{"formula": "Cu5Pd", "sg": "#38", "xc": "DFT-r2SCAN", "volume [Å³ per atom]": 12.1}